* rock-salt cadmium(II) oxide: rev-vdW-DF2 unit cell volume 106.7 Å³, number of formula units Z 4, volume per atom 13.34 Å³
* Hg2ZnCdSTe3 (Amm2): hybrid DFT (HSE06) unit cell volume 499.0 Å³, number of formula units Z 2
* gadolinium iron nickel silicide GdFeNi5Si4 (Amm2): DFT (r2SCAN) unit cell volume (Z = 2) 276.8 Å³, volume per atom 12.58 Å³
* iron orthotantalate (I-4m2): PET-OMat-S (machine-learned potential) unit cell volume (12 atoms) 153.6 Å³
* Be4SiN4 (Pmma): DFT (r2SCAN) unit cell volume (18 atoms) 132.3 Å³, volume per atom 7.350 Å³
* K-Zn-In compound KZnIn6 (P4/mmm): DFT (r2SCAN) unit cell volume (8 atoms) 222.2 Å³, volume per atom 27.78 Å³
* ZnGe3O4 (Pmm2): rVV10 unit cell volume (8 atoms) 125.1 Å³
* C14 HfMn2 (P63/mmc): HSE06+D3 unit cell volume (12 atoms) 204.7 Å³
* HfTiTa2Ge2 (P4mm): mBEEF unit cell volume (6 atoms) 102.8 Å³
* BeCu2SiC2 (P-6m2): rev-vdW-DF2 unit cell volume (Z = 1) 63.55 Å³
* Hf-Ti-Pt-Sn compound Hf3TiPt4Sn4 (P-43m): DFT (r2SCAN) unit cell volume 251.0 Å³, number of formula units Z 1
* Al2Ga2Au3CuTe8 (P2): hybrid DFT (HSE06) unit cell volume 519.7 Å³, number of formula units Z 1, volume per atom 32.48 Å³
* magnesium zinc silicide Mg3ZnSi2 (Pn-3m): PET-OMat-S (machine-learned potential) unit cell volume 245.0 Å³, number of formula units Z 2, volume per atom 20.41 Å³
* SnCu2Se2S (Cmc2_1): r2SCAN+rVV10 unit cell volume 523.9 Å³, number of formula units Z 4
* Sb2SSeTe (R3m): PBE+D3(BJ) unit cell volume (hexagonal axes) 403.9 Å³, number of formula units Z 3, volume per atom 26.93 Å³
* Na-Tl compound Na14Tl (P4_2/mnm): DFT (r2SCAN) unit cell volume 1068 Å³, number of atoms in the cell 30, volume per atom 35.59 Å³